DFT results

## In3AlP2As2 (space group P3m1), -1.5% uniaxial strain along [1-100]
DFT (r2SCAN) results
lowest zone-center optical phonon frequency (negative if imaginary): 38.45 1/cm

## Cd3S2Se4Zn3 (space group P3m1, #156), [1-100] axis strained uniaxially by +0.8%
PET-OMat-S (machine-learned potential) results
lowest zone-center optical phonon frequency (negative if imaginary): 25.92 1/cm

## Pb2CaAsBr2Cl (space group P4/mmm)
DFT (r2SCAN) results
remark: doubtful
lowest zone-center optical phonon frequency (negative if imaginary): -71.50 1/cm

## BFSe (space group Amm2, #38), using the BSF cell parameters
PET-MAD-S 1.6+D3(BJ) (machine-learned potential) results
lowest zone-center optical phonon frequency (negative if imaginary): 78.41 1/cm

## ordered In0.75Al0.25Sb0.75As0.25 (space group Pmm2, #25)
DFT (r2SCAN) results
lowest zone-center optical phonon frequency (negative if imaginary): 36.89 1/cm

## STe2Zn3 (space group Imm2, #44)
DFT (PBEsol) results
lowest zone-center optical phonon frequency (negative if imaginary): 54.00 1/cm

## Rb2PdH6 (space group Fm-3m)
DFT (r2SCAN) results
lowest zone-center optical phonon frequency (negative if imaginary): 76.46 1/cm
average electronic part of the relative permittivity: 2.658
polarization-averaged long-wavelength refractive index: 1.630
birefringence (ne − no): 0.000

## V2Al3 (space group C2/m)
DFT (PBEsol) results
lowest zone-center optical phonon frequency (negative if imaginary): 190.9 1/cm

## ordered Cd0.75Zn0.25S0.25Te0.75 (space group R3m, #160), biaxially strained by -3% in the (11-20) plane
DFT (r2SCAN) results
lowest zone-center optical phonon frequency (negative if imaginary): 22.30 1/cm

## Gd5In (space group P4/mmm)
DFT (PBEsol) results
lowest zone-center optical phonon frequency (negative if imaginary): 46.54 1/cm

## ordered Sr0.5Ca0.5Br (space group R-3m, #166)
PET-OMat-S (machine-learned potential) results
lowest zone-center optical phonon frequency (negative if imaginary): 31.09 1/cm

## lanthanum scandium sulfide La3ScS (space group Pm-3m, #221)
hybrid DFT (HSE06) results
lowest zone-center optical phonon frequency (negative if imaginary): 59.08 1/cm

## TaVSn intermetallic (space group Imma, #74)
MACE-MPA-0 (machine-learned potential) results
lowest zone-center optical phonon frequency (negative if imaginary): -54.61 1/cm

## MoIr2Cu intermetallic (space group I4/mmm, #139)
DFT (PBEsol) results
lowest zone-center optical phonon frequency (negative if imaginary): 141.9 1/cm
phonon resistivity ρph perpendicular to c at T = 300 K: 14.49 μΩ cm
300 K lattice-scattering resistivity along c: 11.26 μΩ cm
λe-ph: 0.347
electronic MFP λe (T = 300 K): 7.434 nm

## BaCu2HfS4 (space group I222)
DFT (r2SCAN) results
lowest zone-center optical phonon frequency (negative if imaginary): 28.87 1/cm
average electronic part of the relative permittivity: 5.890
polarization-averaged long-wavelength refractive index: 2.427

## CuAl intermetallic (space group P4/mmm, #123)
AM05 results
lowest zone-center optical phonon frequency (negative if imaginary): 241.8 1/cm

## beta-Sn
LDA+SOC results
lowest zone-center optical phonon frequency (negative if imaginary): 46.14 1/cm

## urea phase IV (CH4N2O), under 2 GPa
r²SCAN+D3(BJ) results
lowest zone-center optical phonon frequency (negative if imaginary): 76.93 1/cm

## tungstenite (S2W) (space group P63/mmc, #194), [0001]–[1-100] shear strain: +2.25%
rev-vdW-DF2 results
lowest zone-center optical phonon frequency (negative if imaginary): 24.85 1/cm

## RhPdZnGa (space group P4mm)
PET-OMat-S (machine-learned potential) results
lowest zone-center optical phonon frequency (negative if imaginary): 103.8 1/cm

## α-Ti
DFT-LDA results
lowest zone-center optical phonon frequency (negative if imaginary): 111.8 1/cm

## C7H3F2Sb (space group P21/m)
rVV10 results
lowest zone-center optical phonon frequency (negative if imaginary): -34.54 1/cm

## PtAgCu3 intermetallic (space group R3m, #160), using the NiAgCu3 cell parameters
EAM (force field) results
lowest zone-center optical phonon frequency (negative if imaginary): 50.05 1/cm

## Y2Zn6Sn intermetallic (space group P-3m1, #164)
PET-MAD-S 1.6 (machine-learned potential) results
lowest zone-center optical phonon frequency (negative if imaginary): 82.87 1/cm

## BrCClN2Sr2 (space group Cm, #8)
optB88-vdW results
lowest zone-center optical phonon frequency (negative if imaginary): 80.34 1/cm

## ordered NaMg0.5Hg0.5F3 (space group R3, #146), [1-100] axis strained uniaxially by -0.5%
DFT (r2SCAN) results
lowest zone-center optical phonon frequency (negative if imaginary): 104.7 1/cm
average electronic part of the relative permittivity: 2.213
polarization-averaged long-wavelength refractive index: 1.488

## Fe3Co2Pt4Ni3 intermetallic (space group P2/m, #10)
PET-OMat-S (machine-learned potential) results
lowest zone-center optical phonon frequency (negative if imaginary): 74.22 1/cm

## ordered Cs0.5K0.5MgSb (space group P4mm, #99)
PET-OMat-S+D3(BJ) (machine-learned potential) results
lowest zone-center optical phonon frequency (negative if imaginary): 61.24 1/cm

## ordered HgSe0.8Te0.2 (space group R3m, #160), [0001] axis strained uniaxially by -2.4%
DFT (r2SCAN) results
lowest zone-center optical phonon frequency (negative if imaginary): 13.81 1/cm

## tin oxide SnO2 (space group I4/m, #87), using the PbO2 cell parameters
hybrid DFT (HSE06) results
lowest zone-center optical phonon frequency (negative if imaginary): 78.55 1/cm

## barium hafnium ruthenium arsenide BaHfRuAs2 (space group I-4m2, #119)
SevenNet-0 (machine-learned potential) results
lowest zone-center optical phonon frequency (negative if imaginary): 46.61 1/cm

## KLiMg3O4 (space group Cm)
hybrid DFT (HSE06) results
lowest zone-center optical phonon frequency (negative if imaginary): 109.7 1/cm